Calculated properties

[r²SCAN] monoclinic Ba8Ag2Zn (C2/m): modulus of rigidity (G) = 6.4 GPa, elastic modulus (E) = 16.3 GPa, Poisson's ratio = 0.28, D_calc = 4.56 g/cm³, inverse volume compressibility = 12.0 GPa, universal elastic anisotropy index = 0.61
[r²SCAN] Sc6Cu5Ge (Immm): modulus of rigidity (G) = 42.4 GPa, elastic modulus (E) = 111 GPa, Poisson's ratio = 0.31, D_calc = 5.30 g/cm³, inverse volume compressibility = 95.2 GPa, universal elastic anisotropy index = 0.71
[r²SCAN] monoclinic Sc6Ge2BiTe3 (C2/m): modulus of rigidity (G) = 43.9 GPa, elastic modulus (E) = 109 GPa, Poisson's ratio = 0.24, D_calc = 5.71 g/cm³, inverse volume compressibility = 69.0 GPa, universal elastic anisotropy index = 0.37
[r2SCAN+rVV10] AuCu3-type ThSn3 (Pm-3m): modulus of rigidity (G) = 32 GPa, elastic modulus (E) = 84 GPa
[PBEsol] SrNi2Ge (P63/mmc): modulus of rigidity (G) = 36 GPa, elastic modulus (E) = 94 GPa
[r²SCAN] Zr2Mo3Ir (P63/mmc): modulus of rigidity (G) = 67 GPa, elastic modulus (E) = 183 GPa
[r2SCAN+rVV10] triclinic C6H7CdI2NO (P-1): modulus of rigidity (G) = 5.0 GPa, elastic modulus (E) = 13.1 GPa, Poisson's ratio = 0.30, D_calc = 2.97 g/cm³, inverse volume compressibility = 10.9 GPa, universal elastic anisotropy index = 2.0
[r²SCAN] monoclinic HfNb6Mo2 (C2/m): modulus of rigidity (G) = 39.0 GPa, elastic modulus (E) = 109 GPa, Poisson's ratio = 0.40, D_calc = 9.61 g/cm³, inverse volume compressibility = 179 GPa, universal elastic anisotropy index = 2.1
[r2SCAN+rVV10] C11H13NO (P21): modulus of rigidity (G) = 5.5 GPa, elastic modulus (E) = 14.3 GPa, Poisson's ratio = 0.29, D_calc = 1.31 g/cm³, inverse volume compressibility = 10.0 GPa, universal elastic anisotropy index = 5.7
[r²SCAN] hexagonal Ca3CuGa3Si2 (P-62m): modulus of rigidity (G) = 46.2 GPa, elastic modulus (E) = 112 GPa, Poisson's ratio = 0.21, D_calc = 4.21 g/cm³, inverse volume compressibility = 63.8 GPa, universal elastic anisotropy index = 0.33
[r²SCAN] Ta6Ru5Rh (C2/m): modulus of rigidity (G) = 96.5 GPa, elastic modulus (E) = 258 GPa, Poisson's ratio = 0.34, D_calc = 14.9 g/cm³, inverse volume compressibility = 266 GPa, universal elastic anisotropy index = 0.23
[r²SCAN] Ti2Ir3Ga2 (R-3m): modulus of rigidity (G) = 58.7 GPa, elastic modulus (E) = 161 GPa, Poisson's ratio = 0.37, D_calc = 12.3 g/cm³, inverse volume compressibility = 200 GPa, universal elastic anisotropy index = 1.7
[r2SCAN+rVV10] rhombohedral Ge4P3 (R-3m): modulus of rigidity (G) = 43.5 GPa, elastic modulus (E) = 108 GPa, Poisson's ratio = 0.24, D_calc = 5.07 g/cm³, inverse volume compressibility = 68.4 GPa, universal elastic anisotropy index = 0.52
[r²SCAN] tetragonal Hf2Pd2GaSb (I-42d): modulus of rigidity (G) = 60.0 GPa, elastic modulus (E) = 157 GPa, Poisson's ratio = 0.31, D_calc = 10.5 g/cm³, inverse volume compressibility = 137 GPa, universal elastic anisotropy index = 0.32
[r²SCAN] triclinic CaAgW2O8 (P-1): modulus of rigidity (G) = 41.9 GPa, elastic modulus (E) = 107 GPa, Poisson's ratio = 0.28, D_calc = 6.85 g/cm³, inverse volume compressibility = 64.9 GPa, universal elastic anisotropy index = 2.7
[r²SCAN] NaCuSe2 (Cccm): modulus of rigidity (G) = 18 GPa, elastic modulus (E) = 47 GPa